Simulation summary

When Ba3Au2Zn2P4 (P-3m1) is calculated with r2SCAN, the hull distance is 40 meV/atom, the cohesion energy is 3.59 eV per atom, the density of states at the Fermi level is 0.11 per eV per atom, the bare electronic specific heat coefficient γ is 2.8 mJ/(mol K²), the density ρ is 6.57 g/cm3 and the formation energy per atom including spin-orbit coupling is -0.919 eV per atom.
We ran r2SCAN on amorphous Fe0.72B0.19Ta0.09 (remark: a learned potential made the glass) and found that its vibrational entropy at 300 K is 3.14 k_B per atom and its phonon zero-point energy is 46.9 meV/atom.
We ran r²SCAN+U on NiCoGeO4 (Imma) and found that its vib. entropy (50 K) is 4.2 J/(mol K), its vib. entropy (100 K) is 22.4 J/(mol K), its vib. entropy (200 K) is 72.8 J/(mol K), its vib. entropy (298 K) is 119.7 J/(mol K), its vib. entropy (600 K) is 223.3 J/(mol K) and its vib. entropy (1000 K) is 308.0 J/(mol K).
When cadmium thiogallate (CdGa2S4) is calculated with PBEsol, the lowest zone-center optical phonon frequency (negative if imaginary) is 81.34 cm^-1, the αV/3 (300 K) is 7.843 10⁻⁶/K, the Grüneisen parameter at 300 K is 0.577, the isobaric heat capacity at 300 K is 157.85 J/(mol K) and the S_298.15 is 213.43 J/(mol K). In the lab, it shows a heat capacity of 162 J/(mol K) (300 K) and a standard entropy of 226.1 J/(mol K) (298 K, heat capacity integration).
We ran r2SCAN on Ca3GaAs3 (Pnma) and found that its vib. entropy (50 K) is 23.1 J/(mol K), its vib. entropy (100 K) is 81.2 J/(mol K), its vib. entropy (200 K) is 177.8 J/(mol K), its vib. entropy (298 K) is 242.2 J/(mol K), its vib. entropy (600 K) is 361.2 J/(mol K) and its vib. entropy (1000 K) is 449.4 J/(mol K).
We ran r²SCAN, quasi-harmonic to first order, at constant pressure, with the electrons' part, if any on Sc4Ga3Si (Pmm2) and found that its r2SCAN isobaric heat capacity at 300 K is 192.0 J/(mol K).
When Co5Pt4 (I4/mmm) is calculated with PBEsol+DMFT, the Sommerfeld coefficient γ is 188.46 mJ/(mol K²).
When IrCo2NiGa4 (R-3m) is calculated with PBEsol+DMFT, the Sommerfeld coefficient γ is 38.440 mJ/(mol K²).
We ran r2SCAN on TaRh2Au (Pmmn) and found that its hull distance is 36 meV/atom, its cohesion energy is 6.00 eV per atom, its density of states at the Fermi level is 0.54 per eV per atom, its bare electronic specific heat coefficient γ is 5.12 mJ/(mol K²), its density ρ is 15.83 g/cm3 and its formation energy per atom including spin-orbit coupling is -0.459 eV per atom.
When La2Pd3Ge4Si (P-4m2) is calculated with r2SCAN, the hull distance is 73 meV/atom, the cohesion energy is 4.79 eV per atom, the density of states at the Fermi level is 0.38 per eV per atom, the bare electronic specific heat coefficient γ is 8.9 mJ/(mol K²) and the density ρ is 7.79 g/cm3.
We ran r²SCAN+rVV10 on amorphous zirconium hafnium oxide (Hf/(Zr+Hf) = 0.39) (remark: a learned potential made the glass) and found that its vibrational entropy at 300 K is 2.32 k_B per atom and its phonon zero-point energy is 68.0 meV/atom.
We ran r2SCAN on BC8 Si and found that its constant-volume heat capacity at 50 K is 2.6 J/(mol K), its constant-volume heat capacity at 100 K is 8.1 J/(mol K), its constant-volume heat capacity at 200 K is 16.4 J/(mol K), its constant-volume heat capacity at 298 K is 20.3 J/(mol K), its constant-volume heat capacity at 600 K is 23.6 J/(mol K) and its constant-volume heat capacity at 1000 K is 24.4 J/(mol K). When Si (cubic, Fd-3m) is measured, the heat capacity is 20 J/(mol K) (single crystal).
When TiNbAl6 (P4/mmm) is calculated with PBEsol+DMFT, the Sommerfeld coefficient γ is 12.840 mJ/(mol K²).
We ran PBEsol+DMFT on A15 V3Ga and found that its Sommerfeld coefficient γ is 30.640 mJ/(mol K²). As measured, V3Ga (Pm-3n) has a Sommerfeld coefficient of 96 mJ/(mol K²) (A15).
When Sr2GaSbO6 (I4/m) is calculated with r²SCAN, harmonic, at constant volume, the r²SCAN-calculated harmonic lattice heat capacity Cv at 298 K is 200 J/(mol K).
When TiIrZn2 (Pmmn) is calculated with r2SCAN, the hull distance is 5 meV/atom, the cohesion energy is 4.22 eV per atom, the density of states at the Fermi level is 0.40 per eV per atom, the bare electronic specific heat coefficient γ is 3.80 mJ/(mol K²), the density ρ is 10.81 g/cm3 and the formation energy per atom including spin-orbit coupling is -0.528 eV per atom.
We ran r2SCAN on BaIn2Al (Cmcm) and found that its hull distance is 99 meV/atom, its cohesion energy is 3.00 eV per atom, its density of states at the Fermi level is 0.32 per eV per atom, its bare electronic specific heat coefficient γ is 3.00 mJ/(mol K²) and its density ρ is 5.52 g/cm3.
When Ce4CIBr4 (C2/m) is calculated with r²SCAN+U, the hull distance is 0.0 meV/atom, the density of states at the Fermi level is 0.30 per eV per atom, the bare electronic specific heat coefficient γ is 7.2 mJ/(mol K²), the density ρ is 5.36 g/cm3 and the DOS at EF with SOC is 0.30 per eV per atom.
We ran first-order quasi-harmonic phonons in HSE06 (with r²SCAN's k-mesh correction) on zinc blende ZnO and found that its orientationally averaged CLTE at T = 300 K calculated with HSE06 is 4.5 10⁻⁶/K, its linear expansion coefficient α averaged over 300–1000 K with the HSE06 hybrid functional is 6.0 10⁻⁶/K, its thermodynamic Grüneisen parameter at 300 K calculated with the HSE06 hybrid functional is 0.69, its (∂P/∂T)_V at 300 K (HSE06) is 1.90 MPa/K, its Reuss bound on the bulk modulus at 300 K calculated with the HSE06 hybrid functional is 140.6 GPa and its Cp(300 K) from HSE06 is 40.2 J/(mol K). In the lab, ZnO (P63mc) shows a linear thermal expansion coefficient of 3 10⁻⁶/K (ceramic, 298 K, 0.5% porosity), a Grüneisen parameter of 0.81 and a bulk modulus of 139.9 GPa (ultrasonics). In the lab, ZnO (zincite, P63mc) shows a heat capacity of 40.25 J/(mol K) (298 K).
When Ca6Si2ON (Fm-3m) is calculated with r2SCAN, the hull distance is 19 meV/atom, the cohesion energy is 4.16 eV per atom, the density of states at the Fermi level is 0.49 per eV per atom, the bare electronic specific heat coefficient γ is 11.6 mJ/(mol K²) and the density ρ is 2.55 g/cm3.
We ran PBEsol+DMFT on Ti2FeCo2 (Immm) and found that its Sommerfeld coefficient γ is 36.155 mJ/(mol K²).
We ran PBEsol+DMFT on MAX-phase V2GaC (+2% biaxial strain in (0001), no Poisson relaxation) and found that its Sommerfeld coefficient γ is 6.676 mJ/(mol K²).
We ran r²SCAN+U on BaMnSnF6 (P3) and found that its vib. entropy (50 K) is 33.3 J/(mol K), its vib. entropy (100 K) is 96.3 J/(mol K), its vib. entropy (200 K) is 205.2 J/(mol K), its vib. entropy (298 K) is 282.6 J/(mol K), its vib. entropy (600 K) is 432.0 J/(mol K) and its vib. entropy (1000 K) is 545.4 J/(mol K).
We ran r2SCAN on SrAgAuZn2 (Imm2) and found that its hull distance is 48 meV/atom, its cohesion energy is 2.57 eV per atom, its density of states at the Fermi level is 0.35 per eV per atom, its bare electronic specific heat coefficient γ is 4.10 mJ/(mol K²), its density ρ is 8.12 g/cm3 and its formation energy per atom including spin-orbit coupling is -0.370 eV per atom.
When CrFeB3 (Cmcm) is calculated with r2SCAN, the hull distance is 9 meV/atom, the cohesion energy is 5.65 eV per atom, the density of states at the Fermi level is 0.30 per eV per atom, the bare electronic specific heat coefficient γ is 3.50 mJ/(mol K²) and the density ρ is 5.94 g/cm3.
We ran PBEsol+DMFT on NbTi3 (I4/mmm) and found that its Sommerfeld coefficient γ is 21.488 mJ/(mol K²). Experiment gives Ti0.75Nb0.25 (alloy) a Sommerfeld coefficient of 8.45 mJ/(mol K²) (low-temperature specific heat).
When MgNiPt2 (P4/mmm) is calculated with r2SCAN, the hull distance is 72 meV/atom, the cohesion energy is 4.90 eV per atom, the density of states at the Fermi level is 0.51 per eV per atom, the bare electronic specific heat coefficient γ is 4.80 mJ/(mol K²), the density ρ is 13.98 g/cm3 and the formation energy per atom including spin-orbit coupling is -0.443 eV per atom.
When MnTi2Se6 (C2/m) is calculated with r²SCAN+rVV10, the hull distance is 16 meV/atom, the cohesion energy is 4.36 eV per atom, the density of states at the Fermi level is 0.20 per eV per atom, the bare electronic specific heat coefficient γ is 4.23 mJ/(mol K²) and the density ρ is 5.27 g/cm3.
When Ba9Pt2Au4 (P-3c1) is calculated with r2SCAN, the hull distance is 25 meV/atom, the cohesion energy is 3.59 eV per atom, the density of states at the Fermi level is 0.60 per eV per atom, the bare electronic specific heat coefficient γ is 21.0 mJ/(mol K²), the density ρ is 6.30 g/cm3 and the formation energy per atom including spin-orbit coupling is -0.667 eV per atom.
When YSF (Pnma) is calculated with r2SCAN, the vib. entropy (50 K) is 6.3 J/(mol K), the vib. entropy (100 K) is 23.4 J/(mol K), the vib. entropy (200 K) is 57.3 J/(mol K), the vib. entropy (298 K) is 82.5 J/(mol K), the vib. entropy (600 K) is 131.7 J/(mol K) and the vib. entropy (1000 K) is 169.2 J/(mol K).
When La2Rh (Cmcm) is calculated with r2SCAN, the hull distance is 35 meV/atom, the cohesion energy is 5.01 eV per atom, the density of states at the Fermi level is 0.91 per eV per atom, the bare electronic specific heat coefficient γ is 6.48 mJ/(mol K²) and the density ρ is 7.21 g/cm3.
We ran r2SCAN on Y2Ir9B6 (P6/mmm) and found that its hull distance is 0.0 meV/atom, its cohesion energy is 7.10 eV per atom, its density of states at the Fermi level is 0.21 per eV per atom, its bare electronic specific heat coefficient γ is 8.3 mJ/(mol K²), its density ρ is 13.98 g/cm3 and its formation energy per atom including spin-orbit coupling is -0.636 eV per atom.